Simulation summary

formula  symmetry  case  theory  remark  surface ionisation energy [eV]
triclinic Dy2Co(SO4)2(TeO3)2  #2  (001) facet, Dy termination above O, from the bulk band edges  r2SCAN+U  4f levels left out  7.0
rhombohedral Li2HfI6  #148  (0001) facet  r2SCAN+D4  -  6.6
orthorhombic CsCNSe  #62  (010) facet, 15.9 Å thick film  rSCAN  -  5.4
tetragonal GdZnAsO  #129  (101) facet, Gd termination above ZnO, from the bulk band edges  DFT-HSE06  -  3.2